## Pb2MnReO6 (I4mm)
r2SCAN+U results
unit-cell volume: 278.6 Å³
number of atoms in the cell: 20

## intermetallic Mg$_4$Pt$_5$In (P4/mmm)
r2SCAN results
unit-cell volume (10 atoms): 158.9 Å³
volume per atom: 15.89 Å³

## barium magnesium gallium germanide BaMgGaGe$_2$ (I-4m2)
r2SCAN results
unit-cell volume: 239.1 Å³
number of atoms in the cell: 10

## graphite (C) (P6$_3$/mmc)
r2SCAN+rVV10 results
unit-cell volume: 34.88 Å³
number of atoms in the cell: 4

## intermetallic SrMgGa$_4$ (P6/mmm)
PBEsol+D3 results
unit-cell volume (Z = 1): 123.6 Å³
volume per atom: 20.59 Å³

## Rb$_2$MnCl$_4$Br$_2$ (I4/mmm)
PET-OMat-S (machine-learned potential) results
unit-cell volume (18 atoms): 553.4 Å³

## Cs$_2$Pb$_2$Cl$_3$I$_3$ (P-4m2)
r2SCAN+rVV10 results
unit-cell volume: 430.7 Å³
number of atoms in the cell: 10

## HgGaAlSiAs$_4$ (Pc)
HSE06 results
unit-cell volume (16 atoms): 374.9 Å³